Simulation summary

Ga3InAl2N3As3 (space group P31m) was studied in MACE-MPA-0 (machine-learned potential), where its cell volume V (12 atoms) equals 205.5 Å³.